DFT results

crystal  space group  system  theory  result
CuAu6Zn5  Cmmm  -  r²SCAN  convex hull distance ΔE_hull 5 meV atom⁻¹; energy of cohesion 2.85 eV atom⁻¹; D(EF) 0.23 per eV per atom; γ_band 6.6 mJ/(mol K²); ρ 14.12 g cm⁻³; ΔHf (incl. SOC) -0.208 eV atom⁻¹
TaCrC  P3m1  -  PBEsol+DMFT  electronic specific-heat coefficient γ 3.720 mJ/(mol K²)
ZrRhAu2  I4/mmm  -  r²SCAN  convex hull distance ΔE_hull 5 meV atom⁻¹; energy of cohesion 5.12 eV atom⁻¹; D(EF) 0.29 per eV per atom; γ_band 2.72 mJ/(mol K²); ρ 14.37 g cm⁻³; ΔHf (incl. SOC) -0.656 eV atom⁻¹
Sc3Zn3Ga  Imm2  -  r²SCAN  convex hull distance ΔE_hull 58 meV atom⁻¹; energy of cohesion 3.20 eV atom⁻¹; D(EF) 0.59 per eV per atom; γ_band 9.80 mJ/(mol K²); ρ 5.18 g cm⁻³
PbTe2  Pa-3  -  r2SCAN+rVV10  constant-volume heat capacity at 50 K 51.0 J/(mol K); constant-volume heat capacity at 100 K 66.3 J/(mol K); constant-volume heat capacity at 200 K 72.3 J/(mol K); constant-volume heat capacity at 298 K 73.8 J/(mol K); constant-volume heat capacity at 600 K 74.7 J/(mol K); constant-volume heat capacity at 1000 K 74.7 J/(mol K)
In3Te  Pmmn  -  r2SCAN+rVV10  convex hull distance ΔE_hull 137 meV atom⁻¹; energy of cohesion 2.69 eV atom⁻¹; D(EF) 0.36 per eV per atom; γ_band 3.40 mJ/(mol K²); ρ 6.95 g cm⁻³; ΔHf (incl. SOC) -0.079 eV atom⁻¹
YOs2Si2  I4/mmm  -  r²SCAN  phonon entropy Sph(50 K) 12.0 J/(mol K); phonon entropy Sph(100 K) 43.5 J/(mol K); phonon entropy Sph(200 K) 99.5 J/(mol K); phonon entropy Sph(298 K) 141.0 J/(mol K); phonon entropy Sph(600 K) 222.0 J/(mol K); phonon entropy Sph(1000 K) 284.5 J/(mol K)
Ti5Zn4Al  P4/mmm  -  r²SCAN  convex hull distance ΔE_hull 1 meV atom⁻¹; energy of cohesion 3.59 eV atom⁻¹; D(EF) 0.48 per eV per atom; γ_band 11.2 mJ/(mol K²); ρ 5.65 g cm⁻³
monoclinic yttrium niobate (YNbO4)  -  -  PET-OMAD-S (machine-learned potential)  average linear thermal expansion coefficient at 300 K 8.941 ppm/K; thermodynamic Grüneisen parameter γth at 300 K 1.509; isobaric heat capacity at 300 K 116.40 J/(mol K); entropy S at T = 298.15 K 113.88 J/(mol K)
CuSn2  Fm-3m  -  r²SCAN  lowest zone-center optical phonon frequency (negative if imaginary) 111.9 cm-1; average linear thermal expansion coefficient at 300 K 18.75 ppm/K; thermodynamic Grüneisen parameter γth at 300 K 2.198; isobaric heat capacity at 300 K 76.71 J/(mol K); entropy S at T = 298.15 K 135.45 J/(mol K)
VNi3  I4/mmm  cell parameters taken from TaNi3  PBEsol+DMFT  electronic specific-heat coefficient γ 9.248 mJ/(mol K²)
TiNiPtAl  F-43m  -  PBEsol+DMFT  electronic specific-heat coefficient γ 9.876 mJ/(mol K²)